Computed values

r²SCAN run on Sr2AgZn3Sn4 intermetallic in P-4m2, tetragonal finished: elastic constant C11 = 70.3 GPa, elastic constant C12 = 50.9 GPa, elastic constant C13 = 37.2 GPa, elastic constant C33 = 94.9 GPa, elastic constant C66 = 26.4 GPa
HSE06 run on indium aluminum selenide (InAlSe2) in I4/mcm, tetragonal finished: calculated band gap = 0.15 eV